crystal; space group; theory; result
AuCu3Sb4; P2/m; PBEsol; "cell volume V (Z = 1) 159.9 Å³; volume per atom 19.99 Å³"
η2-CuAl; C2/m; PBEsol; "cell volume V (Z = 10) 272.2 Å³; volume per atom 13.61 Å³"
Pd2ZrIn; Fm-3m; optB88-vdW; "cell volume V (16 atoms) 289.6 Å³; volume per atom 18.10 Å³"
HgPb2P2; P-3m1; r2SCAN+rVV10; "cell volume V (5 atoms) 153.2 Å³; volume per atom 30.64 Å³"